Q: What does DFT-r2SCAN give for CeLi2P2 [P-3m1]?
A: The second-order elastic constant C11 is 117 GPa, the second-order elastic constant C12 is 29.5 GPa, the second-order elastic constant C13 is 34.0 GPa, the second-order elastic constant C33 is 92.3 GPa, the second-order elastic constant C44 is 34.7 GPa and the second-order elastic constant C14 is 2.5 GPa.

Task: estimate the PET-OMAD-S (machine-learned potential) result for Pb4SnSTe4 [R-3m].
Answer: Hill shear modulus 20.71 GPa, modulus of elasticity (Hill average) 53.39 GPa, elastic tensor component C11 69.29 GPa, elastic tensor component C12 21.45 GPa, elastic tensor component C13 35.96 GPa and elastic tensor component C33 54.32 GPa

Q: What does r²SCAN+U give for CeRbFr2Cl6 [Fm-3m]?
A: The highest pure quadrupole resonance frequency of chlorine is 0.963 MHz.

Task: estimate the DFT-HSE06 result for C10H12F2O2S [P21].
Answer: calculated direct gap Eg^dir 4.85 eV and calculated band gap with SOC 4.58 eV

Q: What does DFT-r2SCAN give for Pt2Sr2Si [C2/c]?
A: The imaginary part of the interband dielectric function at 3 eV is 8.2 and the imaginary part of the interband dielectric function at 5 eV is 6.9.

Q: What does DFT-r2SCAN give for OsCoKP2 [I-4m2]?
A: The CIELAB lightness L* is 72, the CIELAB red-green coordinate a* is -5, the CIELAB yellow-blue coordinate b* is 2 and the CIELAB chroma is 5.

Q: What does r²SCAN with HSE06 band edges give for ZrO2 covered by largely disordered BaPt, with 7 interfacial O atoms per nm² (remark: a learned potential made the glass; doubtful)?
A: The φBp is 3.914 eV.

Q: What does DFT-r2SCAN give for Mn3TaHf2 [P63/mmc]?
A: The shear elastic modulus is 72.3 GPa, the Young's modulus E is 177 GPa, the Poisson's ratio is 0.23, the crystallographic density Dx is 11.7 g cm⁻³, the bulk modulus (K) is 106 GPa and the universal anisotropy index (5G_V/GR + KV/KR − 6) is 0.14.